r²SCAN predicts that RuCo2NiAl2 (P3m1) (remark: doubtful) has a unit cell volume of 71.12 Å³ and a number of formula units Z of 1.
vdW-DF gives CoMn (Pm-3m) a volume of the unit cell of 24.31 Å³ and a number of atoms in the cell of 2.
PET-OMAD-S (machine-learned potential) predicts that SnGeSi6 (R3m) has a volume of the conventional unit cell (hexagonal axes) of 524.6 Å³, a number of formula units Z of 3 and a volume per atom of 21.86 Å³.
GGA-PBE gives YTa2Nb2N5 (R-3m) a unit cell volume (hexagonal axes) of 340.8 Å³ and a number of formula units Z of 3.
GGA-PBE predicts that AuBiS2 (P-6m2) has a volume of the unit cell (Z = 1) of 115.3 Å³ and a volume per atom of 28.83 Å³.
r²SCAN gives AlLaSn (P63/mmc) a cell volume V (6 atoms) of 161.3 Å³ and a volume per atom of 26.88 Å³.
GGA-PBEsol gives Mg2CdY3Au2Ag (Amm2) a unit cell volume of 397.5 Å³ and a number of formula units Z of 2.
MACE-MPA-0 (machine-learned potential) gives Ti2FePt3 (R-3m) a volume of the conventional unit cell (hexagonal axes) of 284.5 Å³ and a number of formula units Z of 3.
r²SCAN+U gives Bi2MgFeO6 (R3) a cell volume (hexagonal axes, 30 atoms) of 376.5 Å³ and a volume per atom of 12.55 Å³.
r²SCAN+rVV10 predicts that RaAl2Te4 (P4/nbm) has a cell volume of 510.9 Å³ and a number of formula units Z of 2.
CAM-B3LYP+SOC predicts that MgZnHgO3 (P2/m) has a volume of the conventional unit cell (12 atoms) of 143.6 Å³ and a volume per atom of 11.96 Å³.
r²SCAN predicts that La6Ir3Cu (P21/m) has a volume of the conventional unit cell (Z = 2) of 594.0 Å³.
r²SCAN gives Fe4CoIr7 (Cmmm) (remark: not the ground state) a unit cell volume of 321.0 Å³ and a number of formula units Z of 2.
optB88-vdW gives CuAl3 (C2/m) a unit cell volume of 121.8 Å³ and a number of formula units Z of 2.
HSE06 gives KBiO3 (P-31c) a unit cell volume (20 atoms) of 342.8 Å³.
HSE06 predicts that Hf2TiNb3O9N3 (P21) has a conventional cell volume of 389.2 Å³ and a number of formula units Z of 2.
r²SCAN+rVV10 predicts that C3H7O8Yb (P-1) has a unit cell volume (38 atoms) of 362.5 Å³.
r²SCAN gives BaLaFe4As4 (P4/mmm) a cell volume of 201.1 Å³, a number of formula units Z of 1 and a volume per atom of 20.11 Å³.
rev-vdW-DF2 gives Ti3ZrS3Se5 (Cm) a volume of the unit cell (24 atoms) of 514.4 Å³ and a volume per atom of 21.43 Å³.
GGA-PBEsol gives LaGeAlTiO6 (F-43m) a unit cell volume (40 atoms) of 438.5 Å³.
GGA-PBEsol predicts that HfNbC (R3m) has a unit cell volume (hexagonal axes, Z = 3) of 133.5 Å³.
rMS-RPBEl predicts that MoRh2Zn (P4/mmm) has a unit cell volume (4 atoms) of 55.82 Å³.
r²SCAN predicts that In4Sn5 (C2/m) has a volume of the unit cell of 489.2 Å³ and a number of formula units Z of 2.
GGA-PBEsol gives Ni2In2Al (P-3m1) a unit cell volume of 79.65 Å³ and a number of atoms in the cell of 5.